Computed values

monoclinic Ta$_{2}$NbC$_{3}$ (space group C2/m) by PET-OMat-S (machine-learned potential) -> unit cell volume (24 atoms) 271.3 Å³
rhombohedral Ta$_{3}$Ru$_{4}$Al (space group R$\bar{3}$m) by MACE-MPA-0 (machine-learned potential) -> volume of the conventional unit cell (hexagonal axes, Z = 3) 365.9 Å³, volume per atom 15.25 Å³
cubic Fe$_{3}$GaN (space group Pm$\bar{3}$m) by PBE -> cell volume V 55.11 Å³, number of formula units Z 1
orthorhombic ZrNbRu$_{2}$Co$_{2}$ (space group Imm2) by r2SCAN -> unit cell volume 172.8 Å³, number of formula units Z 2
GaZrS2 (space group R-3m) by r2SCAN+rVV10 -> unit cell volume (hexagonal axes) 240.6 Å³, number of atoms in the cell 12, volume per atom 20.05 Å³
tetragonal TaCd$_{8}$Zn$_{7}$Si$_{16}$P$_{32}$ (space group I$\bar{4}$) by r2SCANh -> unit cell volume 2574 Å³, number of atoms in the cell 128
rhombohedral ordered PbS$_{0.5}$Se$_{0.25}$Te$_{0.25}$ (space group R$\bar{3}$m) by MACE-MPA-0 (machine-learned potential) -> cell volume (hexagonal axes) 719.0 Å³, number of atoms in the cell 24, volume per atom 29.96 Å³
tetragonal Cr$_{3}$MnSn$_{2}$ (space group P4mm) by PBEsol -> unit cell volume (Z = 1) 82.77 Å³